MoTeSe (P$\bar{3}$m1)
functional: HSE06
calculated least direct gap: 1.66 eV

BaSb (P$\bar{6}$2m)
functional: r2SCAN + SOC
remark: The undoped crystal's own electrons and holes change the coefficient by 10 μV/K or more up to 10¹⁹ per cm³ at 600 K and up to 10²⁰ at 900 K, and the second set's often at heavier doping and lower temperature too. Those values, of which some even have their sign reversed, hang on the gap, and on giving electrons and holes the same relaxation time. r2SCAN usually makes a gap too narrow. HSE06 gives these bands a gap of 0.50 eV
undoped Seebeck coefficient with scattering by density of states (300 K): -311 μV/K
undoped Seebeck coefficient with scattering by density of states (600 K): -189 μV/K
undoped Seebeck coefficient with scattering by density of states (900 K): -164 μV/K

Eu(BF4)2 (C2/m)
functional: r2SCAN
electrons per atom (filled shells, Eu 5d): 0.5
band centre from the valence band top (filled shells, Eu 5d): -9.04 eV
electrons per atom (filled shells, Eu 4f): 7.0
band centre from the valence band top (filled shells, Eu 4f): -0.06 eV
electrons per atom (filled shells, B 2p): 0.8
band centre from the valence band top (filled shells, B 2p): -10.74 eV

Na$_{2}$BaRuF$_{8}$ (P2/m)
functional: r2SCAN shifted to the HSE06 gap
calculated onset above band gap: 1.43 eV
onset of direct absorption at 10 per μm: 6.20 eV
direct absorption at 589 nm: 0.00 per μm
efficiency of an ideal solar cell 0.5 μm thick by direct absorption: 0.6 %